## tetragonal Ti5SnSb2 [I4/mcm]
r2SCAN results
energy above the hull (EAH): 0.0 meV per atom
cohesive energy per atom: 4.49 eV/atom
DOS(E_F): 0.88 per eV per atom
unenhanced Sommerfeld coefficient γ: 16.56 mJ/(mol K²)
calculated density: 6.69 g/cm3
formation energy with SOC: -0.514 eV/atom

## monoclinic Y3Te2S2 [C2/m]
r2SCAN+rVV10 results
energy above the hull (EAH): 32 meV per atom
cohesive energy per atom: 5.48 eV/atom
DOS(E_F): 0.26 per eV per atom
unenhanced Sommerfeld coefficient γ: 4.20 mJ/(mol K²)
calculated density: 5.04 g/cm3
formation energy with SOC: -2.022 eV/atom

## orthorhombic Ca3In2O6 [Pmc2_1]
r2SCAN, quasi-harmonic to first order, at constant pressure, with the electrons' part, if any results
heat capacity at constant pressure at 300 K (r2SCAN): 230 J/(mol K)

## NbCoNiAl [P-43m]
PBEsol+DMFT results
electronic heat capacity coefficient: 21.292 mJ/(mol K²)